[r²SCAN+rVV10] Pd4Se (100)/GaF3 (10-11) stack (remark: this method failed a lab check: work of separation): work of separation = 1.01 J/m²